crystal, space group, case, functional, result
BaIrNi2, "R3m, #160", -, r²SCAN, reflectance (450 nm) 53 %; reflectance (550 nm) 57 %; reflectance (633 nm) 60 %; reflectance (650 nm) 60 %
Ca2NSbSr, "P4/mmm, #123", T/K = 600, r²SCAN, lattice thermal conductivity (a) 2.2 W/(m K); lattice thermal conductivity (b) 2.2 W/(m K); lattice thermal conductivity (c) 1.7 W/(m K)